formula & space group & case & theory & mean tensile surface stress (τ_11 + τ_22)/2 [N/m] \\
\hline
(001)-oriented K3GeO3NH2 surface & P-1, No. 2 & K termination above K and O & r2SCAN & 0.4 \\
calcium copper phosphide (CaCu2P2) & I4/mmm, No. 139 & (101) surface plane, P termination above Cu & r2SCAN & 2.0 \\
Mn3C2 & R-3c & (01-12) surface, ending in Mn over C & r2SCAN & 3.3 \\
Sc2Rh4InAl & P4/mmm & (001) surface, ending in half a plane of ScIn over 2 Rh & r2SCAN & 2.9 \\